{"compound": "SnCo5Mn2B2", "space_group": "P4/mbm", "method": "DFT (r2SCAN)", "energy above hull [meV/atom]": 82, "cohesive energy [eV/atom]": 4.72, "states at Fermi level [per eV per atom]": 0.49, "unenhanced Sommerfeld coefficient [mJ/(mol K²)]": 11.6, "density [g/cm³]": 8.29, "formation energy with spin-orbit coupling [eV/atom]": -0.144}
{"compound": "Zn3Pt4Ca2", "space_group": "Cmce", "method": "DFT (r2SCAN)", "energy above hull [meV/atom]": 33, "cohesive energy [eV/atom]": 4.30, "states at Fermi level [per eV per atom]": 0.32, "unenhanced Sommerfeld coefficient [mJ/(mol K²)]": 6.84, "density [g/cm³]": 11.08, "formation energy with spin-orbit coupling [eV/atom]": -0.785}
{"compound": "IrScCa2O6", "space_group": "P21/c", "method": "DFT (r2SCAN)", "energy above hull [meV/atom]": 0.0, "cohesive energy [eV/atom]": 5.87, "states at Fermi level [per eV per atom]": 0.32, "unenhanced Sommerfeld coefficient [mJ/(mol K²)]": 7.5, "density [g/cm³]": 5.78, "formation energy with spin-orbit coupling [eV/atom]": -2.653}
{"compound": "ScPdAl2", "space_group": "Cmcm", "method": "DFT (r2SCAN)", "energy above hull [meV/atom]": 0.0, "cohesive energy [eV/atom]": 4.64, "states at Fermi level [per eV per atom]": 0.42, "unenhanced Sommerfeld coefficient [mJ/(mol K²)]": 3.96, "density [g/cm³]": 4.94}
{"compound": "AgPSe", "space_group": "Pnma", "method": "DFT (r2SCAN)", "energy above hull [meV/atom]": 62, "cohesive energy [eV/atom]": 3.01, "states at Fermi level [per eV per atom]": 0.14, "unenhanced Sommerfeld coefficient [mJ/(mol K²)]": 0.96, "density [g/cm³]": 5.29}
{"compound": "Zn4Ag7Ca3", "space_group": "C2/m", "method": "DFT (r2SCAN)", "energy above hull [meV/atom]": 16, "cohesive energy [eV/atom]": 2.53, "states at Fermi level [per eV per atom]": 0.40, "unenhanced Sommerfeld coefficient [mJ/(mol K²)]": 13.0, "density [g/cm³]": 6.74}
{"compound": "Rh3Lu", "space_group": "Pm-3m", "method": "DFT (r2SCAN)", "energy above hull [meV/atom]": 14, "cohesive energy [eV/atom]": 5.74, "states at Fermi level [per eV per atom]": 0.91, "unenhanced Sommerfeld coefficient [mJ/(mol K²)]": 8.52, "density [g/cm³]": 12.81}
{"compound": "NiTcO2", "space_group": "C2/m", "method": "r²SCAN+U", "energy above hull [meV/atom]": 208, "states at Fermi level [per eV per atom]": 0.21, "unenhanced Sommerfeld coefficient [mJ/(mol K²)]": 1.96, "density [g/cm³]": 7.06}
{"compound": "CuNi14V", "space_group": "P4/mmm", "method": "DFT (r2SCAN)", "energy above hull [meV/atom]": 37, "cohesive energy [eV/atom]": 4.63, "states at Fermi level [per eV per atom]": 1.16, "unenhanced Sommerfeld coefficient [mJ/(mol K²)]": 43.7, "density [g/cm³]": 9.11}
{"compound": "Ca5CuAu2", "space_group": "Pbam", "method": "DFT (r2SCAN)", "energy above hull [meV/atom]": 66, "cohesive energy [eV/atom]": 3.09, "states at Fermi level [per eV per atom]": 0.53, "unenhanced Sommerfeld coefficient [mJ/(mol K²)]": 10.08, "density [g/cm³]": 4.89, "formation energy with spin-orbit coupling [eV/atom]": -0.456}
{"compound": "Ni4Hf3Si2", "space_group": "P-62m", "method": "DFT (r2SCAN)", "energy above hull [meV/atom]": 77, "cohesive energy [eV/atom]": 5.92, "states at Fermi level [per eV per atom]": 0.83, "unenhanced Sommerfeld coefficient [mJ/(mol K²)]": 17.64, "density [g/cm³]": 10.64, "formation energy with spin-orbit coupling [eV/atom]": -0.699}
{"compound": "Co2MnNb", "space_group": "Fm-3m", "method": "DFT (r2SCAN)", "energy above hull [meV/atom]": 0.0, "cohesive energy [eV/atom]": 5.01, "states at Fermi level [per eV per atom]": 0.48, "unenhanced Sommerfeld coefficient [mJ/(mol K²)]": 4.56, "density [g/cm³]": 8.32}
{"compound": "Cr5C2", "space_group": "C2/c", "method": "DFT (r2SCAN)", "energy above hull [meV/atom]": 90, "cohesive energy [eV/atom]": 4.58, "states at Fermi level [per eV per atom]": 0.64, "unenhanced Sommerfeld coefficient [mJ/(mol K²)]": 10.50, "density [g/cm³]": 6.96}
{"compound": "BiPd14Y", "space_group": "P4/mmm", "method": "DFT (r2SCAN)", "energy above hull [meV/atom]": 27, "cohesive energy [eV/atom]": 4.26, "states at Fermi level [per eV per atom]": 1.03, "unenhanced Sommerfeld coefficient [mJ/(mol K²)]": 39.0, "density [g/cm³]": 11.58, "formation energy with spin-orbit coupling [eV/atom]": -0.257}
{"compound": "Pd3Mg2P2", "space_group": "C2/m", "method": "DFT (r2SCAN)", "energy above hull [meV/atom]": 81, "cohesive energy [eV/atom]": 3.83, "states at Fermi level [per eV per atom]": 0.35, "unenhanced Sommerfeld coefficient [mJ/(mol K²)]": 5.81, "density [g/cm³]": 6.45}
{"compound": "GaRuCoGe", "space_group": "F-43m", "method": "DFT (r2SCAN)", "energy above hull [meV/atom]": 138, "cohesive energy [eV/atom]": 4.58, "states at Fermi level [per eV per atom]": 0.30, "unenhanced Sommerfeld coefficient [mJ/(mol K²)]": 2.80, "density [g/cm³]": 9.81}
{"compound": "AlZn3Au12", "space_group": "P4/mmm", "method": "DFT (r2SCAN)", "energy above hull [meV/atom]": 43, "cohesive energy [eV/atom]": 3.20, "states at Fermi level [per eV per atom]": 0.32, "unenhanced Sommerfeld coefficient [mJ/(mol K²)]": 11.8, "density [g/cm³]": 16.07, "formation energy with spin-orbit coupling [eV/atom]": -0.142}
{"compound": "ScBC", "space_group": "P63/mmc", "method": "DFT (r2SCAN)", "energy above hull [meV/atom]": 45, "cohesive energy [eV/atom]": 6.60, "states at Fermi level [per eV per atom]": 0.12, "unenhanced Sommerfeld coefficient [mJ/(mol K²)]": 0.81, "density [g/cm³]": 4.20}
{"compound": "Ga4InPd3Sr2", "space_group": "P-4m2", "method": "DFT (r2SCAN)", "energy above hull [meV/atom]": 49, "cohesive energy [eV/atom]": 3.63, "states at Fermi level [per eV per atom]": 0.55, "unenhanced Sommerfeld coefficient [mJ/(mol K²)]": 13.1, "density [g/cm³]": 7.07}
{"compound": "La8RuIr2Pd", "space_group": "P2/m", "method": "DFT (r2SCAN)", "energy above hull [meV/atom]": 40, "cohesive energy [eV/atom]": 5.21, "states at Fermi level [per eV per atom]": 0.87, "unenhanced Sommerfeld coefficient [mJ/(mol K²)]": 24.5, "density [g/cm³]": 7.01, "formation energy with spin-orbit coupling [eV/atom]": -0.523}
{"compound": "HgCu2K3Cl9", "space_group": "C2/m", "method": "r²SCAN+rVV10", "energy above hull [meV/atom]": 45, "cohesive energy [eV/atom]": 2.96, "states at Fermi level [per eV per atom]": 0.16, "unenhanced Sommerfeld coefficient [mJ/(mol K²)]": 5.5, "density [g/cm³]": 3.55, "formation energy with spin-orbit coupling [eV/atom]": -1.391}
{"compound": "SnLaBa2S5", "space_group": "Cmc21", "method": "r²SCAN+rVV10", "energy above hull [meV/atom]": 56, "cohesive energy [eV/atom]": 4.99, "states at Fermi level [per eV per atom]": 0.05, "unenhanced Sommerfeld coefficient [mJ/(mol K²)]": 1.17, "density [g/cm³]": 4.55, "formation energy with spin-orbit coupling [eV/atom]": -1.929}
{"compound": "AlGa2Ti6", "space_group": "P-62m", "method": "DFT (r2SCAN)", "energy above hull [meV/atom]": 85, "cohesive energy [eV/atom]": 4.49, "states at Fermi level [per eV per atom]": 0.76, "unenhanced Sommerfeld coefficient [mJ/(mol K²)]": 16.11, "density [g/cm³]": 4.99}
{"compound": "IrNbSi", "space_group": "Pnma", "method": "DFT (r2SCAN)", "energy above hull [meV/atom]": 0.0, "cohesive energy [eV/atom]": 7.01, "states at Fermi level [per eV per atom]": 0.19, "unenhanced Sommerfeld coefficient [mJ/(mol K²)]": 1.35, "density [g/cm³]": 11.72, "formation energy with spin-orbit coupling [eV/atom]": -0.924}